Computed values

NiMn<sub>2</sub>O<sub>6</sub> (P-31m, no. 162) by r²SCAN+U+rVV10 → magnetic moment 0.67 μB/atom
MgP<sub>2</sub> (C2/c, no. 15) by r2SCAN → magnetic moment 0.00 μB/atom
NaCu<sub>3</sub>F<sub>6</sub> (Cmmm, no. 65) by r2SCAN → magnetic moment 0.20 μB/atom
ordered Ga<sub>0.5</sub>Al<sub>0.5</sub>F<sub>3</sub> (Imma, no. 74) by r2SCAN → magnetic moment 0.00 μB/atom
LaNiRhAl<sub>5</sub> (Imm2, no. 44) by r2SCAN → magnetic moment 0.00 μB/atom
Li<sub>2</sub>AcAlS<sub>4</sub> (I-42m, no. 121) by r2SCAN → magnetic moment 0.00 μB/atom
Na<sub>3</sub>LiCuTeO<sub>6</sub> (C2, no. 5) by r²SCAN+U → magnetic moment 0.08 μB/atom
Pt<sub>3</sub>Ni<sub>4</sub>Cu (I4/mmm, no. 139), at 15 GPa by PBEsol (remark: doubtful) → magnetic moment 0.23 μB/atom